Calculated properties

Ru2VGa (space group Fm-3m)
functional: r2SCAN
product of λ and the phonons' mean square energy in r2SCAN, with any correction for spin-orbit coupling: 56 meV²
logarithmic mean energy of the phonons that couple: 22.3 meV